r²SCAN with spin–orbit coupling predicts that n-type carriers in GeSe2 (germanium(IV) selenide) [Ibam] has a maximum power factor divided by relaxation time at 900 K with a Seebeck coefficient magnitude of at least 100 μV/K of 15 ×10¹⁰ W/(m K² s).
r²SCAN with spin–orbit coupling predicts that hole carriers in Ag6 F8 Sr1 [R-3] (remark: The undoped crystal's own electrons and holes change the coefficient by 10 μV/K or more up to 10¹⁸ per cm³ at 600 K and up to 10¹⁹ at 900 K, and the second set's often at heavier doping and lower temperature too. Those values, of which some even have their sign reversed, hang on the gap, and on giving electrons and holes the same relaxation time. r2SCAN usually makes a gap too narrow. HSE06 gives these bands a gap of 2.39 eV; The holes are so heavy that they may hop rather than move in bands, which the calculation assumes) has a maximum S²σ/τ at 300 K of 2.2 ×10¹⁰ W/(m K² s), a maximum S²σ/τ at 600 K of 3.6 ×10¹⁰ W/(m K² s) and a maximum S²σ/τ at 900 K of 4.5 ×10¹⁰ W/(m K² s).
HSE06 with spin–orbit coupling predicts that hole carriers in O6 Sn2 Ti1 [P42/mnm] has a maximum S²σ/τ at 300 K of 4.9 ×10¹⁰ W/(m K² s), a maximum S²σ/τ at 600 K of 12 ×10¹⁰ W/(m K² s) and a maximum S²σ/τ at 900 K of 20 ×10¹⁰ W/(m K² s).
r²SCAN with spin–orbit coupling gives holes in LaAlGe [I41md] (remark: The undoped crystal's own electrons and holes change the coefficient by 10 μV/K or more up to 10²⁰ per cm³ at 300 K, up to 10²¹ at 600 K and up to 10²¹ at 900 K, and the second set's often at heavier doping and lower temperature too. Those values, of which some even have their sign reversed, hang on the overlap, and on giving electrons and holes the same relaxation time. r2SCAN can close a real gap. HSE06 gives these bands no gap) a maximum S²σ/τ at 300 K of 24 ×10¹⁰ W/(m K² s), a maximum S²σ/τ at 600 K of 41 ×10¹⁰ W/(m K² s) and a maximum S²σ/τ at 900 K of 35 ×10¹⁰ W/(m K² s).
HSE06 with spin–orbit coupling predicts that hole carriers in Bi1 O6 Sc1 Te1 [P-31c] has a maximum power factor divided by relaxation time at 300 K with a Seebeck coefficient magnitude of at least 100 μV/K of 3.1 ×10¹⁰ W/(m K² s) and a maximum power factor divided by relaxation time at 600 K with a Seebeck coefficient magnitude of at least 100 μV/K of 24 ×10¹⁰ W/(m K² s).
r²SCAN with spin–orbit coupling gives hole carriers in B6 Cd1 O18 Sn1 Sr6 [R-3] (remark: The holes are so heavy that they may hop rather than move in bands, which the calculation assumes) a maximum S²σ/τ at 300 K of 7.7 ×10¹⁰ W/(m K² s), a maximum S²σ/τ at 600 K of 7.3 ×10¹⁰ W/(m K² s) and a maximum S²σ/τ at 900 K of 6.4 ×10¹⁰ W/(m K² s).
r²SCAN with spin–orbit coupling predicts that hole carriers in Al1 O4 Si1 Tl1 [Pnma] has a maximum S²σ/τ at 300 K of 21 ×10¹⁰ W/(m K² s), a maximum S²σ/τ at 600 K of 27 ×10¹⁰ W/(m K² s) and a maximum S²σ/τ at 900 K of 27 ×10¹⁰ W/(m K² s).
r²SCAN with spin–orbit coupling predicts that hole carriers in chalcopyrite cadmium germanium diphosphide [I-42d] has a maximum power factor divided by relaxation time at 300 K with a Seebeck coefficient magnitude of at least 100 μV/K of 8.9 ×10¹⁰ W/(m K² s).